TiAs2O7 (space group C2), neutral O vacancy by r2SCAN with the RPA's correction → energy of a vacancy of O with the RPA's correction 2.17 eV